According to r²SCAN, Y6GaSn2 [P-62m] has a site-resolved magnetic moment (Ga) of -0.10 Bohr magnetons and a site-resolved magnetic moment (Sn) of -0.06 Bohr magnetons.
At the r2SCAN+U level, EuNi2V2O8 [R-3] shows a site-resolved magnetic moment (Eu) of 6.79 Bohr magnetons and a site-resolved magnetic moment (V) of 0.05 Bohr magnetons.
At the r2SCAN+U level, Am2ZrTiO6 [I4/m] shows a site-resolved magnetic moment (Am) of 6.16 Bohr magnetons, a site-resolved magnetic moment (Zr) of 0.06 Bohr magnetons and a site-resolved magnetic moment (Ti) of 0.28 Bohr magnetons.
According to r2SCAN+U, Ni3PtO6 [P2_1/c] has a site-resolved magnetic moment (Pt) of -0.19 Bohr magnetons.
According to r²SCAN, Cu6OF11 [P1] has a site-resolved magnetic moment (O) of 0.33 Bohr magnetons.
At the r²SCAN level, MnPdAuZn [I-4m2] shows a site-resolved magnetic moment (Mn) of 4.12 Bohr magnetons, a site-resolved magnetic moment (Pd) of 0.17 Bohr magnetons, a site-resolved magnetic moment (Au) of 0.08 Bohr magnetons and a site-resolved magnetic moment (Zn) of -0.03 Bohr magnetons.
According to r2SCAN+rVV10, ZnCr2Te4 [Fd-3m] has a site-resolved magnetic moment (Cr) of 3.11 Bohr magnetons and a site-resolved magnetic moment (Te) of -0.11 Bohr magnetons.
According to r²SCAN, WPt6In [P4/mmm] has a site-resolved magnetic moment (W) of 0.45 Bohr magnetons.
According to r²SCAN, YV4Fe8 [I4/mmm] has a site-resolved magnetic moment (Y) of -0.32 Bohr magnetons and a site-resolved magnetic moment (V) of -1.38 Bohr magnetons.
At the r²SCAN level, PuBO3 [P2_1/m] shows a site-resolved magnetic moment (Pu) of 4.44 Bohr magnetons.
According to r²SCAN, GdTc3O12 [R3c] has a site-resolved magnetic moment (Gd) of 6.85 Bohr magnetons.
According to r2SCAN+rVV10, C8H8N6NiS2 [P2_1/c] has a site-resolved magnetic moment (Ni) of 1.57 Bohr magnetons.
According to r²SCAN, TiNi14Ga [P4/mmm] has a site-resolved magnetic moment (Ti) of -0.23 Bohr magnetons.
According to r2SCAN+rVV10, Pu3Br7Cl [P3m1] has a site-resolved magnetic moment (Pu) of 5.02 Bohr magnetons.
According to r2SCAN+U+rVV10, V3SBr6Cl [Cm] has a site-resolved magnetic moment (S) of -0.09 Bohr magnetons.
According to r²SCAN, Ba2ScSnO6 [Fm-3m] has a site-resolved magnetic moment (O) of 0.17 Bohr magnetons.
At the r²SCAN level, Ni3VSe3S [R3m] shows a site-resolved magnetic moment (Ni) of 0.73 Bohr magnetons, a site-resolved magnetic moment (V) of 0.05 Bohr magnetons, a site-resolved magnetic moment (Se) of 0.09 Bohr magnetons and a site-resolved magnetic moment (S) of 0.08 Bohr magnetons.
At the r²SCAN level, Fe5Ni6Ga [Immm] shows a site-resolved magnetic moment (Ga) of -0.05 Bohr magnetons.
At the r²SCAN level, La6In2Ge [P-62m] shows a site-resolved magnetic moment (In) of -0.12 Bohr magnetons and a site-resolved magnetic moment (Ge) of -0.06 Bohr magnetons.
At the r²SCAN level, Sc4GaSbO [Cmcm] shows a site-resolved magnetic moment (Ga) of -0.05 Bohr magnetons.
According to r2SCAN+rVV10, La2NiBeI [P-6m2] has a site-resolved magnetic moment (Ni) of 0.08 Bohr magnetons.
According to r²SCAN, Ti2FeRh [P4/mmm] has a site-resolved magnetic moment (Ti) of -0.40 Bohr magnetons, a site-resolved magnetic moment (Fe) of 1.72 Bohr magnetons and a site-resolved magnetic moment (Rh) of 0.13 Bohr magnetons.
At the r²SCAN level, NiPt2 [P2_1/c] shows a site-resolved magnetic moment (Ni) of 1.08 Bohr magnetons.
At the r2SCAN+rVV10 level, RbPuSnCl6 [P312] shows a site-resolved magnetic moment (Pu) of 4.71 Bohr magnetons.